Simulation summary

Rb2SrOs2O7 [I4/mmm, tetragonal]
functional: r²SCAN shifted to the HSE06 gap
calculated onset above band gap: 0.47 eV
onset of direct absorption at 10 per μm: 2.70 eV
direct absorption at 589 nm: 0.00 per μm
efficiency of an ideal solar cell 0.5 μm thick by direct absorption: 11.0 %

Fe3Rh2Ir4 [C2/m, monoclinic], 193Ir nuclear gamma resonance (NGR) spectrum
functional: r2SCAN meta-GGA
mean isomer shift against Ir metal: 0.59 mm/s

Mg2Si2As3P [C2, monoclinic], (100) facet, terminated by half a plane of As over MgSi, from the bulk band edges
functional: r2SCAN meta-GGA
surface ionization energy: 5.6 eV

Hf2S3Se [P-3m1, trigonal], atomically thin sheet, 1L
functional: r²SCAN+D3(BJ)
formation energy: -1.7 eV per atom

SrAg2GeSe2S2 [C2]
functional: r2SCAN meta-GGA
band centre from the valence band top (filled shells, Se 4p): -3.63 eV
electrons per atom (filled shells, S 3p): 4.9
band centre from the valence band top (filled shells, S 3p): -3.99 eV

YPd9Au2 [P4/mmm, tetragonal]
functional: r2SCAN meta-GGA
colour CIELAB (L*): 80
colour CIELAB (a*): 5
colour CIELAB (b*): 3
colour CIELAB (C*): 5

Mg8V5O16 [P1, triclinic]
functional: r2SCAN meta-GGA
formation energy: -2.8 eV per atom

Li2Sc2SiS6 [Cc, monoclinic]
functional: DFT (PBEsol)
remark: doubtful
hole mass (harmonic mean over directions): 1.698 m_e

Ca6Cu2Si7 [C2/m, monoclinic]
functional: r2SCAN meta-GGA
unscreened plasma energy of free electrons: 3.36 eV
least unscreened plasma energy over polarisations: 0.96 eV
lowest plasmon: 13.92 eV
sunlight absorbed by an opaque piece: 51 %
daylight through a 10 nm film: 30 %
width of hyperbolic range: 0.45 eV

Rh3Bi14 [Fddd, orthorhombic]
functional: r²SCAN+rVV10
density: 11.25 g/cm³
energy above competing phases: 29 meV/atom
cohesive energy: 3.22 eV/atom
states at Fermi level: 0.43 per eV per atom

Ta3Ru4Al [R-3m, rhombohedral], Mn at the Ta position (Mn_Ta) (8-fold site), 1/12 substitution
functional: MACE-MPA-0 (machine-learned potential)
substitution energy: -0.6 eV

NaUTiO5 [C2/c, monoclinic]
functional: r²SCAN+U
field gradient Vzz (Na): -1.67 ×10²¹ V/m²
field gradient's asymmetry (Na): 0.55
quadrupole coupling size (Na): 4.21 MHz
highest NQR line (Na): 2.21 MHz
field gradient Vzz (Ti): 2.53 ×10²¹ V/m²
field gradient's asymmetry (Ti): 0.61